| Compound | Space group | System | Theory | Remark | Surface energy σ [J/m2] |
|---|---|---|---|---|---|
| orthorhombic BaTi2O5 (barium dititanate) | Pnma, No. 62 | (100) facet, Ba-terminated, with O and O beneath | r²SCAN | - | 0.80 |
| SrCd2As2 | P-3m1 | (10-12) surface, ending in As over Cd | r²SCAN+rVV10 | - | 0.77 |
| rhombohedral IrNaS2 | R-3m, No. 166 | (0001) facet | r²SCAN | - | 0.64 |
| orthorhombic AgCu2PS4 | Pmn21, No. 31 | (230) facet | r²SCAN | perhaps lowered by a distortion | 0.29 |
| tetragonal Ge2Ti3 | P4/mbm, No. 127 | (100) facet, 6.7 Å thick layer | WC | doubtful: it includes the strain energy of another functional's geometry | 2.51 |
| HoAu | Pm-3m | (111) surface, ending in half a plane of Au over Ho | r²SCAN | - | 1.20 |
| triclinic ordered Cs2Te1.5S1.5 | P1, No. 1 | (-111) facet | r²SCAN+rVV10 | - | 0.27 |
| orthorhombic Nb5PdRu6 | Immm, No. 71 | (010) facet, 10.1 Å thick layer | PET-OMAD-S (machine-learned potential) | - | 2.38 |
| Li2MgSi | P-43m | (110) surface | r²SCAN | - | 1.13 |
| hexagonal Au3Mn | P63/mmc, No. 194 | (0001) facet, 11.7 Å thick layer | HSE | not the ground state; doubtful: it includes the strain energy of another functional's geometry | 0.83 |
| SrPd4As2 | Cmmm | (041) surface | r²SCAN | perhaps lowered by a distortion | 0.88 |
| monoclinic In2N12Sn5Zn5 | Pc, No. 7 | (100) facet | r²SCAN+rVV10 | - | 1.76 |
| tetragonal LiPt4Sc3 | P4/mmm, No. 123 | (104) facet | r²SCAN+rVV10 | - | 1.59 |
| tetragonal ordered MgTe0.75Se0.25 | P-4m2, No. 115 | (113) facet | r²SCAN | - | 0.48 |
| hexagonal ordered PdIn0.5Ga0.5 | P63/mmc, No. 194 | (21-30) facet | r²SCAN | - | 1.29 |
| Zn2Ti3O8 | P21/c | (211) surface | r²SCAN | - | 1.00 |
| trigonal AgBa2 | P-3m1, No. 164 | (10-10) facet, 8.2 Å thick layer | r²SCAN+SOC | - | 0.42 |
| orthorhombic GaGeN3Zn | C2221, No. 20 | (101) facet | r²SCAN | - | 1.96 |
| MgZn4Te5 | I-4 | (120) surface | r²SCAN+rVV10 | - | 0.44 |
| Pd5Ni | R32 | (10-10) surface, 4.0 Å film | GGA-PBEsol | - | 1.97 |
| monoclinic AgCdInS3 | Cm, No. 8 | (112) facet | r²SCAN+rVV10 | - | 0.58 |
| wurtz-stannite Ag2CdS4Si | - | (120) facet, Ag-terminated, with S, Cd (out of CdS), S (out of CdS) and S beneath | r²SCAN | - | 0.26 |
| tetragonal GdNi2Sn2 | P4/nmm, No. 129 | (101) facet | r²SCAN | - | 1.24 |
| orthorhombic O3RaZn2 | Immm, No. 71 | (015) facet | r²SCAN | perhaps lowered by a distortion | 0.91 |
| cubic CuNi2O4 | Fd-3m, No. 227 | (311) facet | r²SCAN | - | 1.25 |
| La3Sb2S | P-3m1 | (01-12) surface | r²SCAN+rVV10 | - | 0.68 |
| monoclinic Ca2Mn2NP2 | C2/m, No. 12 | (010) facet, 7.4 Å thick layer | GGA-PBEsol | - | 1.71 |
| BiSnTe | P-3m1 | (0001) surface | r²SCAN+rVV10 | - | 0.23 |
| triclinic O12Pb3SrTlV3 | P-1, No. 2 | (001) facet | r²SCAN | - | 0.26 |
| NiAs-type manganese antimonide | - | (10-10) facet | r²SCAN | - | 0.77 |
| tetragonal B4Ir4Sr | P42/n, No. 86 | (310) facet | r²SCAN | - | 1.67 |
| Dy3Ir7B2 | R-3m | (10-11) surface | r²SCAN | - | 2.19 |